Computed values

Formula & Symmetry & Method & Result \\
\hline
CsLa₂CuS₄ & Cmcm, #63 & r2SCAN+rVV10 & band centre from the valence band top (filled shells, Cu 3d) -1.55 eV; electrons per atom (filled shells, S 3p) 4.9; band centre from the valence band top (filled shells, S 3p) -2.55 eV \\
Li₃CuNp₂Se₆ & C2/m, #12 & r2SCAN & band centre from the valence band top (filled shells, Se 4p) -2.57 eV \\
CsBaAcCl₆ & P3̄1c, #163 & r2SCAN+rVV10 & band centre from the valence band top (filled shells, Ac 5f) -0.54 eV; electrons per atom (filled shells, Cl 3p) 5.6; band centre from the valence band top (filled shells, Cl 3p) -0.64 eV \\
GaGeCl & Cmcm, #63 & r2SCAN+rVV10 & band centre from the valence band top (filled shells, Ge 4p) -3.33 eV; electrons per atom (filled shells, Cl 3p) 5.3; band centre from the valence band top (filled shells, Cl 3p) -4.80 eV \\
AgPuCl₆ & R3̄, #148 & r2SCAN+U & band centre from the valence band top (filled shells, Cl 3p) -2.04 eV \\
BaLaAuTe₃ & Pnma, #62 & r2SCAN+rVV10 & band centre from the valence band top (filled shells, Au 5d) -4.17 eV; electrons per atom (filled shells, Te 5s) 1.8; band centre from the valence band top (filled shells, Te 5s) -10.62 eV; electrons per atom (filled shells, Te 5p) 4.8; band centre from the valence band top (filled shells, Te 5p) -2.05 eV \\
AuInGeS₃ & Cmcm, #63 & r2SCAN & band centre from the valence band top (filled shells, Ge 4s) -7.04 eV; electrons per atom (filled shells, Ge 4p) 1.9; electrons per atom (filled shells, S 3p) 4.6; band centre from the valence band top (filled shells, S 3p) -3.22 eV \\
Rb₂SnTeS₂ & C2/m, #12 & r2SCAN+rVV10 & band centre from the valence band top (filled shells, Te 5s) -9.73 eV; electrons per atom (filled shells, Te 5p) 4.8; band centre from the valence band top (filled shells, Te 5p) -0.93 eV; electrons per atom (filled shells, S 3p) 4.9; band centre from the valence band top (filled shells, S 3p) -1.93 eV \\
Cs₃TlMn₂I₈ & P3̄m1, #164 & r2SCAN+U+rVV10 & band centre from the valence band top (filled shells, Mn 3d) -3.49 eV; electrons per atom (filled shells, I 5p) 5.6; band centre from the valence band top (filled shells, I 5p) -1.29 eV \\
BaLuAgSe3 & Cmcm & r2SCAN+rVV10 & band centre from the valence band top (filled shells, Lu 4f) -4.89 eV; electrons per atom (filled shells, Se 4p) 5.0; band centre from the valence band top (filled shells, Se 4p) -2.42 eV \\
RbLiSnSe₂ & C2/m, #12 & r2SCAN+rVV10 & band centre from the valence band top (filled shells, Se 4p) -1.93 eV \\
AgAsS₂ & P2₁, #4 & r2SCAN & band centre from the valence band top (filled shells, S 3p) -3.10 eV \\
CaSb₆S₈I₄ & P1̄, #2 & r2SCAN+rVV10 & band centre from the valence band top (filled shells, I 5p) -1.40 eV \\